Calculated properties

r2SCAN with HSE06 band edges run on CaAs2O6 in P-31m, interstitial H (remark: further charges may be stable) finished: ZPL for capture of a valence-band hole (initial charge state -1) = 4.64 eV, relaxation energy for hole capture in charge state -1 = 1.35 eV, average vibrational quantum for hole capture by a center of charge -1 = 63 meV, lower-bound estimate of the Huang–Rhys parameter S for hole trapping in charge state -1 = 21.5, classical hole capture barrier from the configuration coordinate diagram (initial charge -1) = 2.01 eV, photoluminescence peak energy for radiative recombination of a valence-band hole with the defect in charge state -1 = 3.29 eV
r²SCAN run on cubic MgPtCuPb in F-43m (remark: without LO-TO splitting) finished: highest optical phonon frequency at Γ = 215 cm⁻¹
HSE06 run on gallium(III) nitride (GaN), Sc replacing Ga adjacent to the Be interstitial (Sc_Ga–Be_i) (remark: shallow levels aren't counted) finished: lowest-energy charge state throughout the bandgap = 2 e
r2SCAN with spin–orbit coupling run on orthorhombic Li2(OH)I in Pnma finished: valence-band spin splitting = 0.00 meV, linear-in-k valence-band spin-splitting parameter = 0.00 eV Å, magnitude of the conduction-band spin splitting = 0.00 meV, coefficient α of the linear-in-k spin splitting in the conduction band = 0.00 eV Å